## TiCs3F6 (space group I4/mmm)
SCAN results
remark: another spin order may be lower
total magnetic moment per formula unit: 1.0 μB

## LiSb(PO4)2 (space group C2/m)
r²SCAN results
total magnetic moment per formula unit: 0.00 μB

## Cs2CoFeS4 (space group Imm2)
r2SCAN+rVV10 results
total magnetic moment per formula unit: 1.00 μB

## Ga3Zn9Mo2 (space group P-3m1)
r²SCAN results
total magnetic moment per formula unit: 0.00 μB

## Mg5Se4S (space group Cmc2_1)
HSEsol results
total magnetic moment per formula unit: 0.00 μB

## SmCsSe2 (space group R-3m)
r2SCAN+rVV10 results
remark: 4f moments left out
total magnetic moment per formula unit: 0.00 μB

## AsSe2 (space group P2_1)
rev-vdW-DF2 results
total magnetic moment per formula unit: 0.00 μB

## Mg3P2 (space group P-3m1)
r2SCAN+rVV10 results
total magnetic moment per formula unit: 0.00 μB

## Sc2CuAsS2 (space group R3m)
r2SCAN+rVV10 results
total magnetic moment per formula unit: 0.00 μB

## Ag3BaTe3 (space group Immm)
r2SCAN+rVV10 results
total magnetic moment per formula unit: 0.00 μB

## π-Al9FeMg3Si5
PBE results
total magnetic moment per formula unit: 0.00 μB

## Sc15La17O48 (space group P-1)
r²SCAN results
total magnetic moment per formula unit: 0.00 μB